gallium(II) sulfide (space group R-3m, no. 166), -3% uniaxial strain along [11-20]
functional: rev-vdW-DF2
ΔE vs. the undeformed cell: 6.450 meV atom⁻¹
uniaxial normal stress (compression negative): -3.191 GPa

1T-hafnium diselenide (space group P-3m1, no. 164), +1% uniaxial strain along [0001], other dimensions held
functional: r²SCAN+D3(BJ)
ΔE vs. the undeformed cell: 0.202 meV atom⁻¹
uniaxial normal stress (compression negative): 0.351 GPa

yttrium indium oxide (space group Pnma, no. 62), -1.5% biaxial strain in the (001) plane
functional: DFT (PBEsol)
ΔE vs. the undeformed cell: 4.833 meV atom⁻¹
mean in-plane stress σ∥ (positive = tensile): -4.084 GPa

AgPt6Zr (space group P4/mmm, no. 123), -1.2% biaxial strain in the (001) plane
functional: EAM (force field)
ΔE vs. the undeformed cell: 1.576 meV atom⁻¹
mean in-plane stress σ∥ (positive = tensile): -1.361 GPa

Ba4PoTe3 (space group Pm-3m), +1.6% biaxial strain in the (001) plane
functional: PET-MAD-S 1.6 (machine-learned potential)
ΔE vs. the undeformed cell: 5.208 meV atom⁻¹
mean in-plane stress σ∥ (positive = tensile): 1.132 GPa

CdGeMg (space group F-43m, no. 216), +2.25% uniaxial strain along [111]
functional: PET-OMAD-S (machine-learned potential)
ΔE vs. the undeformed cell: 2.216 meV atom⁻¹
uniaxial normal stress (compression negative): 1.507 GPa

BrS2Sb2ScSe2 (space group C2/m, no. 12), +2% uniaxial strain along [010], other dimensions held
functional: SevenNet-0+D3(BJ) (machine-learned potential)
ΔE vs. the undeformed cell: 2.248 meV atom⁻¹
uniaxial normal stress (compression negative): 1.489 GPa

Heusler AlCo2Ti, +3% uniaxial strain along [001]
functional: DFT-LDA
remark: doubtful
ΔE vs. the undeformed cell: 1.005 meV atom⁻¹
uniaxial normal stress (compression negative): 0.473 GPa

BiGeScTe4, 2D slab, +3% biaxial strain in its plane
functional: MACE-MPA-0 (machine-learned potential)
ΔE vs. the undeformed cell: 10.48 meV atom⁻¹
avg. in-plane σ2D (tension > 0): 2.368 N/m

InN3W (space group Pmc21, no. 26), +2% biaxial strain in the (001) plane
functional: PET-OMAD-S (machine-learned potential)
ΔE vs. the undeformed cell: 7.700 meV atom⁻¹
mean in-plane stress σ∥ (positive = tensile): 4.678 GPa

Al2Ga2SbAs3 (space group Pmm2), +0.75% biaxial strain in the (001) plane
functional: r²SCAN-L
ΔE vs. the undeformed cell: 1.469 meV atom⁻¹
mean in-plane stress σ∥ (positive = tensile): 0.802 GPa

AsIn4N2P (space group I-4, no. 82), -1.5% biaxial strain in the (001) plane
functional: DFT (PBEsol)
ΔE vs. the undeformed cell: 2.856 meV atom⁻¹
mean in-plane stress σ∥ (positive = tensile): -1.526 GPa

ordered Sn0.25Si0.25Ge0.5 (space group P3m1, no. 156), +3% biaxial strain in the (0001) plane
functional: r2SCAN meta-GGA
ΔE vs. the undeformed cell: 20.28 meV atom⁻¹
mean in-plane stress σ∥ (positive = tensile): 4.244 GPa

MoNbW3 (space group Fmm2, no. 42), +3% uniaxial strain along [010], other dimensions held
functional: r2SCAN meta-GGA
remark: doubtful
ΔE vs. the undeformed cell: 17.96 meV atom⁻¹

NO3Sr2Ta (space group Immm, no. 71), -1.5% biaxial strain in the (001) plane
functional: N12
ΔE vs. the undeformed cell: 7.387 meV atom⁻¹
mean in-plane stress σ∥ (positive = tensile): -5.355 GPa

zinc nitride (space group Fmmm, no. 69), -1.2% uniaxial strain along [001]
functional: PET-MAD-S 1.6 (machine-learned potential)
ΔE vs. the undeformed cell: 1.659 meV atom⁻¹
uniaxial normal stress (compression negative): -3.827 GPa

ClEuF (space group P4/nmm, no. 129), +2% uniaxial strain along [001], other dimensions held
functional: MACE-MPA-0 (machine-learned potential)
ΔE vs. the undeformed cell: 1.958 meV atom⁻¹
uniaxial normal stress (compression negative): 1.442 GPa

MnO (space group R-3m), -2.4% biaxial strain in the (0001) plane
functional: MACE-MPA-0 (machine-learned potential)
remark: doubtful
ΔE vs. the undeformed cell: 13.48 meV atom⁻¹
mean in-plane stress σ∥ (positive = tensile): -7.819 GPa

InRh2Zn (space group P4/mmm, no. 123), -2% biaxial strain in the (110) plane
functional: PET-OMat-S (machine-learned potential)
ΔE vs. the undeformed cell: 11.97 meV atom⁻¹
mean in-plane stress σ∥ (positive = tensile): -6.575 GPa

Ge2PtTi (space group Pmc21, no. 26), +3% uniaxial strain along [010], other dimensions held
functional: PET-OMat-S (machine-learned potential)
remark: doubtful: it relaxed to a cell whose proportions differ from the given one's by over 8%
ΔE vs. the undeformed cell: 7.763 meV atom⁻¹
uniaxial normal stress (compression negative): 4.696 GPa

ordered Cs0.5Rb2.5AuBr2 (space group C2/m, no. 12), -1% biaxial strain in the (001) plane
functional: r2SCAN meta-GGA
ΔE vs. the undeformed cell: 0.407 meV atom⁻¹
mean in-plane stress σ∥ (positive = tensile): -0.153 GPa

PdPt3 (space group I4/mmm, no. 139), -1.5% biaxial strain in the (001) plane
functional: EAM (force field)
ΔE vs. the undeformed cell: 5.056 meV atom⁻¹
mean in-plane stress σ∥ (positive = tensile): -3.659 GPa

wurtzite InP (space group P63mc), +3% shear strain between [11-20] and [0001]
functional: r²SCAN+D3(BJ)
ΔE vs. the undeformed cell: 2.003 meV atom⁻¹
shear stress σs: 0.842 GPa

Cu3Pt (space group P4/nmm, no. 129), -2.4% biaxial strain in the (001) plane
functional: MEAM (force field)
ΔE vs. the undeformed cell: 8.637 meV atom⁻¹
mean in-plane stress σ∥ (positive = tensile): -4.686 GPa